Calculated properties

Q: What does DFT-HSE06 give for V<sub>O</sub> in a-ScO (atomic ratio Sc:O = 40:60) (remark: this method missed its lab check; a learned potential made the glass; only 2 of 6 sites gave a value)?
A: The standard deviation over sites of the vertical charge transition level above the VBM, charge -1 to -2 is 0.03 eV.

Q: What does DFT-PBEsol give for ZnCd<sub>5</sub>TeS<sub>3</sub>Se<sub>2</sub> [No. 8]?
A: The compression modulus is 55 GPa.

Q: What does DFT-r2SCAN give for Li4Zn(NH2)6 [C2221]?
A: The √⟨u²⟩ per Cartesian component for Li at 0 K is 0.088 angstrom, the √⟨u²⟩ per Cartesian component for Zn at 0 K is 0.052 angstrom, the √⟨u²⟩ per Cartesian component for N at 0 K is 0.072 angstrom and the √⟨u²⟩ per Cartesian component for H at 0 K is 0.156 angstrom.

Q: What does DFT-r2SCAN give for Pt<sub>3</sub>Ru [No. 123]?
A: The average interband ε₂ between 800 and 2500 nm is 96.

Q: What does r²SCAN+D3(BJ)-ATM give for AlMg<sub>2</sub>CuS<sub>4</sub> [No. 121]?
A: The effective mass of electrons is 0.31 m_0.

Task: estimate the r²SCAN+rVV10 result for B3 ZnO.
Answer: elastic shear modulus 39 GPa and E 108 GPa
Measurements on ZnO (P63mc) find a shear modulus of 44.3 GPa and a Young's modulus of 125 GPa (polycrystal, 298 K).

Q: What does PBEsol+DMFT at 600 K with a fixed double counting, paramagnetic give for AlFe<sub>8</sub>Ta<sub>2</sub>Ti [No. 156] (double counting: fixed, bands: pbesol, kelvin: 600)?
A: The paramagnetic DMFT band gap is 0.0 eV, the maximum persistent local magnetic moment along one axis in the paramagnetic state (DMFT) is 1.94 μB and the largest instantaneous local magnetic moment along one axis from DMFT is 2.43 μB.

Q: What does r²SCAN+rVV10 give for Ca₂AsBr [C2/c, No. 15]?
A: The hole effective mass at 5° from the c axis is 0.46 m_0, the b-axis hole mass m<sub>h</sub>,b is 1.5 m_0 and the hole mass 5° off the bc-plane normal is 2.0 m_0.

Q: What does DFT-r2SCAN give for PtNb<sub>6</sub>Ta<sub>5</sub> [No. 71]?
A: The elastic constant C<sub>11</sub> is 254 GPa, the elastic constant C<sub>12</sub> is 155 GPa, the elastic constant C<sub>13</sub> is 174 GPa, the elastic constant C<sub>22</sub> is 281 GPa, the elastic constant C<sub>23</sub> is 158 GPa and the elastic constant C<sub>33</sub> is 273 GPa.

Task: estimate the DFT-r2SCAN result for As/Nb site exchange in NbAs [No. 187] (charge: 0).
Answer: antisite pair formation energy (nearby sites) 6.13 eV

Task: estimate the DFT-r2SCAN result for Sc<sub>2</sub>Sb [No. 129].
Answer: D(E<sub>F</sub>) with spin-orbit interaction 0.62 per eV per atom

Q: What does r²SCAN+U give for PuHg<sub>2</sub>F<sub>8</sub> [No. 82]?
A: The NN Pu–F separation is 2.19 angstrom and the NN Hg–F separation is 2.21 angstrom.

Q: What does r²SCAN with HSE06 band edges give for Sn<sub>In</sub> in AlInO<sub>3</sub> [No. 194] (at the allowed chemical potentials that minimize its formation energy) (remark: further charges may be stable)?
A: The E<sub>form</sub> (E<sub>F</sub> at midgap) is -0.85 eV.

Q: What does PET-OMat-S (machine-learned potential) give for TlCu<sub>2</sub>BSe<sub>4</sub> [No. 40]?
A: The lowest zone-center optical phonon frequency (negative if imaginary) is 31.59 cm-1.

Q: What does the study of a defect (r²SCAN, against HSE06's band edges) give for interstitial H in CdZnTe2 [I-42d]?
A: The ΔE<sub>f</sub> of the defect at midgap under optimal growth conditions for its formation is 2.00 eV.

Task: estimate the DFT-r2SCAN result for SbSe3 [P-1].
Answer: formation energy per atom -0.16 eV per atom

Task: estimate the DFT-r2SCAN result for InMn<sub>5</sub> [No. 65] (uniaxial strain ε = -1% along [010]) (remark: doubtful: it relaxed to a cell whose proportions differ from the given one's by over 8%).
Answer: net magnetic moment μ 3.10 μB/atom

Q: What does DFT-r2SCAN give for the 119Sn Mössbauer effect in Sn<sub>3</sub>MnLi<sub>2</sub>O<sub>8</sub> [No. 166]?
A: The Sn isomer shift δ (vs. CaSnO<sub>3</sub> or SnO<sub>2</sub>) is 0.28 mm/s, the tin quadrupole splitting Δ is -0.89 mm/s, the electric field gradient (EFG) V<sub>zz</sub> at tin nuclei is 10.5 ×10²¹ V/m² and the Sn quadrupolar asymmetry parameter η<sub>Q</sub> is 0.34.

Q: What does DFT-r2SCAN give for RhLuSr<sub>2</sub>O<sub>6</sub> [No. 14]?
A: The NN Rh–O separation is 1.95 angstrom, the NN Lu–O separation is 2.16 angstrom and the NN Sr–O separation is 2.55 angstrom.

Task: estimate the PET-OMat-S (machine-learned potential) result for Pd<sub>2</sub>CoRhAs<sub>2</sub> [No. 115].
Answer: lowest zone-center optical phonon frequency (negative if imaginary) 57.69 cm-1

Q: What does DFT-HSE06 give for Ta<sub>7</sub>LaO<sub>19</sub> [No. 6]?
A: The calculated band-gap energy is 3.82 eV.

Task: estimate the DFT-r2SCAN result for the Ti<sub>5</sub>HfN<sub>5</sub>(201) surface [No. 12].
Answer: surface energy γ 2.10 J m-2

Task: estimate the DFT-r2SCAN result for HfSb [No. 129].
Answer: atomic volume 23.2 Å³/atom

Q: What does DFT-r2SCAN give for Li<sub>4</sub>Be<sub>3</sub>As<sub>3</sub>O<sub>12</sub>Cl [No. 218]?
A: The As quadrupolar asymmetry parameter η<sub>Q</sub> is 0.00, the As quadrupolar coupling magnitude is 4.49 MHz, the max. NQR freq. (As) is 2.25 MHz, the electric field gradient (EFG) V<sub>zz</sub> at oxygen nuclei is 12.9 ×10²¹ V/m², the O quadrupolar asymmetry parameter η<sub>Q</sub> is 0.30 and the O quadrupolar coupling magnitude is 7.96 MHz.